First-principles data

| crystal | space group | method | remark | result |
|---|---|---|---|---|
| Hf5ZrN2 | C2 | PBEsol | - | volume of the conventional unit cell 271.9 Å³; number of atoms in the cell 16; volume per atom 16.99 Å³ |
| monoclinic YAuSO | Cm | PBEsol | - | volume of the conventional unit cell (8 atoms) 160.3 Å³ |
| orthorhombic Zn2GaNO2 | Cmc21 | r2SCAN | - | volume of the conventional unit cell (24 atoms) 280.8 Å³ |
| cubic SiSn | I213 | BLYP | - | volume of the conventional unit cell 448.5 Å³; number of formula units Z 8; volume per atom 28.03 Å³ |
| HfZrCrN3 | P3m1 | SevenNet-l3i5 (machine-learned potential) | not the ground state | volume of the conventional unit cell (6 atoms) 64.93 Å³; volume per atom 10.82 Å³ |
| ScCoSi3 | Cmmm | r2SCAN | - | volume of the conventional unit cell 301.0 Å³; number of formula units Z 4 |
| monoclinic CsSnH | P21/m | vdW-DF | - | volume of the conventional unit cell (Z = 2) 220.5 Å³ |
| HoN | Fm-3m | PET-OMat-S (machine-learned potential) | not the ground state | volume of the conventional unit cell 115.9 Å³; number of formula units Z 4 |
| monoclinic Al3GaSe6 | Cm | r2SCAN | - | volume of the conventional unit cell 557.3 Å³; number of formula units Z 2 |
| cubic Laves phase LaAl2 | - | rev-vdW-DF2 | - | volume of the conventional unit cell (24 atoms) 532.3 Å³; volume per atom 22.18 Å³ |
| tetragonal La4Y4BiSb3 | I4mm | r2SCAN+D3(BJ)+SOC | - | volume of the conventional unit cell (Z = 2) 748.6 Å³ |
| trigonal MoW | P3m1 | r2SCAN | - | volume of the conventional unit cell 97.59 Å³; number of atoms in the cell 6; volume per atom 16.27 Å³ |
| rhombohedral Y2S3 | R-3c | r2SCAN | - | volume of the conventional unit cell (hexagonal axes, Z = 6) 762.0 Å³ |
| tetragonal NbZn2Ga | P4/mmm | r2SCAN+rVV10 | - | volume of the conventional unit cell (Z = 1) 59.24 Å³ |
| cubic CO2 | Fm-3m | r2SCAN | - | volume of the conventional unit cell (Z = 4) 88.69 Å³; volume per atom 7.391 Å³ |
| tetragonal YMnC | P42/mmc | PBEsol | not the ground state | volume of the conventional unit cell (Z = 2) 92.88 Å³; volume per atom 15.48 Å³ |
| WC-type MoN | - | PBEsol | - | volume of the conventional unit cell 19.75 Å³; number of formula units Z 1; volume per atom 9.877 Å³ |
| rhombohedral BaZrO3 | R-3c | LDA | - | volume of the conventional unit cell (hexagonal axes) 427.7 Å³; number of formula units Z 6 |
| Ba4AgSn3O12 | Im-3m | r2SCAN | - | volume of the conventional unit cell (40 atoms) 566.4 Å³ |
| NiAs-type NiSb | - | PBEsol | - | volume of the conventional unit cell (4 atoms) 67.37 Å³ |
| C6H3ClN2O4 | P21/c | r2SCAN+rVV10 | - | volume of the conventional unit cell (64 atoms) 755.2 Å³; volume per atom 11.80 Å³ |
| rhombohedral Ta2Nb5 | R-3m | BEEF-vdW | - | volume of the conventional unit cell (hexagonal axes) 383.5 Å³; number of atoms in the cell 21 |
| monoclinic PbGe3Se4 | Pm | optB88-vdW | - | volume of the conventional unit cell 216.0 Å³; number of atoms in the cell 8 |
| cubic Sc16Cu32AgGa15 | Im-3m | r2SCAN | - | volume of the conventional unit cell (128 atoms) 1851 Å³ |
| cubic AgBaF3 | Pm-3m | r2SCAN | - | volume of the conventional unit cell 91.58 Å³; number of atoms in the cell 5; volume per atom 18.32 Å³ |
| orthorhombic NbON | Pca21 | r2SCAN+rVV10 | - | volume of the conventional unit cell (12 atoms) 124.8 Å³ |
| Ni4InSb | C2/m | LDA | - | volume of the conventional unit cell (12 atoms) 157.8 Å³ |
| trigonal Cs2TiF6 | P-3m1 | r2SCAN | - | volume of the conventional unit cell (Z = 1) 166.2 Å³ |
| SrPb3 | R-3m | PET-OMAD-S (machine-learned potential) | - | volume of the conventional unit cell (hexagonal axes, 36 atoms) 1102 Å³; volume per atom 30.61 Å³ |
| tetragonal CaPb2SnTe4 | P4/mmm | HSE06 | - | volume of the conventional unit cell 268.8 Å³; number of formula units Z 1 |
| orthorhombic Na2CdIrF8 | Cmmm | r2SCAN | - | volume of the conventional unit cell (Z = 2) 343.4 Å³; volume per atom 14.31 Å³ |
| CdAlGaSe3Te | P1 | SOGGA | - | volume of the conventional unit cell (Z = 1) 185.6 Å³ |